DFT results

Within HSE06 hybrid DFT, HgP₂PbSe₆ (space group No. 7) is found to have a calculated lowest direct bandgap of 2.23 eV.
Ag₂I₂PbSe (space group No. 160) was studied in r2SCAN meta-GGA, where its calculated lowest direct bandgap equals 1.42 eV.
Within r2SCAN meta-GGA, Cr₄LiNiS₈ (space group No. 216) is found to have a calculated lowest direct bandgap of 0.27 eV.
Cd₂O₆SbSc (space group No. 146) was studied in HSE06 hybrid DFT, where its calculated lowest direct bandgap equals 3.68 eV, its crystal density equals 6.35 g/cc and its energy relative to competing phases equals -2 meV per atom.
Bi₂Ir₃SbTi₃ (space group No. 156) was studied in HSE06 hybrid DFT, where its calculated lowest direct bandgap equals 1.71 eV.
Bi₂Mg₂Sr (space group No. 164) was studied in HSE06 hybrid DFT, where its calculated lowest direct bandgap equals 1.06 eV.
Within HSE06 hybrid DFT, Bi₃LiO₆ (space group No. 148) is found to have a calculated lowest direct bandgap of 3.11 eV.
Within r2SCAN meta-GGA, FeMnO₄Y (space group No. 12) is found to have a calculated lowest direct bandgap of 0.46 eV.
Within r2SCAN meta-GGA, BMnO₄V (space group No. 62) is found to have a calculated lowest direct bandgap of 0.79 eV.
Within r2SCAN meta-GGA, BaRuTeO6 (space group P312) is found to have a calculated lowest direct bandgap of 0.69 eV.
Ga3Al3O6N2 (space group R-3m) was studied in r2SCAN meta-GGA, where its calculated lowest direct bandgap equals 3.98 eV.
Within HSE06 hybrid DFT, Mo₃S₆Se₂W (space group No. 187) is found to have a calculated lowest direct bandgap of 1.04 eV.
Within HSE06 hybrid DFT, F₆KPa (space group No. 67) is found to have a calculated lowest direct bandgap of 6.46 eV.
Co₂F₇ (space group No. 1) was studied in r2SCAN+U, where its calculated lowest direct bandgap equals 1.84 eV.
AuBr₃ClK (space group No. 2) was studied in r2SCAN+rVV10, where its calculated lowest direct bandgap equals 1.71 eV.
Within r2SCAN+U, F₁₉Li₄Mo₅ (space group No. 12) is found to have a calculated lowest direct bandgap of 4.27 eV.
Within HSE06 hybrid DFT, Cs₃LaO₈V₂ (space group No. 164) is found to have a calculated lowest direct bandgap of 5.08 eV.
Within HSE06 hybrid DFT, O₄Rb₂W (space group No. 63) is found to have a calculated lowest direct bandgap of 6.05 eV.
Within HSE06 hybrid DFT, CsHfO₃Tl (space group No. 12) is found to have a calculated lowest direct bandgap of 3.80 eV.
Na₂PoTe (space group No. 63) was studied in HSE06 hybrid DFT, where its calculated lowest direct bandgap equals 1.88 eV.
Within r2SCAN meta-GGA, Na4RhO4 (space group I4/m) is found to have a calculated lowest direct bandgap of 1.27 eV.
I₂Mg₅Se₄ (space group No. 164) was studied in HSE06 hybrid DFT, where its calculated lowest direct bandgap equals 3.45 eV.
Within HSE06 hybrid DFT, LiS₂Sc (space group No. 166) is found to have a calculated lowest direct bandgap of 3.64 eV.
Within HSE06 hybrid DFT, defect chalcopyrite In₂Se₄Zn is found to have a calculated lowest direct bandgap of 1.82 eV. In experiments on it, the smallest direct gap is 1.82 eV (thiogallate, 300 K, optical).
Within HSE06 hybrid DFT, AgAlSnTe₄ (space group No. 82) is found to have a calculated lowest direct bandgap of 1.31 eV.
Within HSE06 hybrid DFT, Na₂S₃Sn (space group No. 9) is found to have a calculated lowest direct bandgap of 2.91 eV.
Within r2SCAN meta-GGA, Cl₃Sc (space group No. 71) is found to have a calculated lowest direct bandgap of 3.47 eV.
zinc-blende MnTe was studied in HSE06 hybrid DFT, where its calculated lowest direct bandgap equals 2.83 eV. Measurements on MnTe (zincblende, F-43m) find a band gap of 3.2 eV (film, s-p bandgap, MBE epilayer, optical reflectance).
Within r2SCAN meta-GGA, GeO₅Sr₃ (space group No. 108) is found to have a calculated lowest direct bandgap of 3.48 eV.
Br₂Fr₂I₄Te (space group No. 139) was studied in HSE06 hybrid DFT, where its calculated lowest direct bandgap equals 2.31 eV.
L-FOSb (space group No. 62) was studied in HSE06 hybrid DFT, where its calculated lowest direct bandgap equals 4.59 eV.
Cl₈Ga₂Sn (space group No. 12) was studied in HSE06 hybrid DFT, where its calculated lowest direct bandgap equals 4.57 eV.